Computed values

According to r2SCAN meta-GGA, Y2Be3Si9O24 (P6/m) has a unit cell volume of 1006 Å³, a number of formula units Z of 2 and a volume per atom of 13.24 Å³.

At the DFT (PBE) level, Ti2CrWC4 (R-3m) shows a unit cell volume (hexagonal axes) of 234.2 Å³ and a number of formula units Z of 3.

According to WC, Ga3AlPAs3 (Cm) has a unit cell volume of 361.3 Å³, a number of atoms in the cell of 16 and a volume per atom of 22.58 Å³.

At the r2SCAN meta-GGA level, Y3PdGe3 (Imm2) shows a unit cell volume (Z = 2) of 310.2 Å³.

According to DFT-LDA, Cd6SeTe5 (P3m1) has a unit cell volume of 390.5 Å³ and a number of formula units Z of 1.

According to r2SCAN meta-GGA, Sc2TiNi4Ge4 (Immm) has a unit cell volume of 319.4 Å³ and a number of formula units Z of 2.

According to r2SCAN-L, Ir3Pb2Al (P4/mmm) has a unit cell volume (6 atoms) of 105.7 Å³.

At the r2SCAN+rVV10 level, Sr2MgWO6 (strontium magnesium tungstate) (I4/m) shows a unit cell volume of 244.8 Å³ and a number of formula units Z of 2.

At the DFT (PBEsol) level, Ag3Al (P63/mmc) shows a unit cell volume of 129.7 Å³ and a number of atoms in the cell of 8.

At the r2SCAN meta-GGA level, CaLaGe3 (Cmcm) shows a unit cell volume (20 atoms) of 504.6 Å³.

According to r2SCAN meta-GGA, YCo3 (Cmcm) has a unit cell volume of 705.1 Å³ and a number of formula units Z of 12.

At the PET-OMat-S (machine-learned potential) level, CdHgZnSe3 (Pmm2) shows a unit cell volume of 335.2 Å³, a number of formula units Z of 2 and a volume per atom of 27.94 Å³.

At the r2SCAN+rVV10 level, Cs2PdS8 (I41/acd) shows a unit cell volume (Z = 8) of 2460 Å³.

According to r2SCAN meta-GGA, HfPo (P63/mmc) has a unit cell volume (4 atoms) of 101.5 Å³ and a volume per atom of 25.38 Å³.

According to DFT (PBEsol), MgHg (R-3m) has a unit cell volume (hexagonal axes) of 129.0 Å³ and a number of formula units Z of 3.

According to DFT (PBEsol), TaNb2N3 (P-6m2) has a unit cell volume (6 atoms) of 63.89 Å³.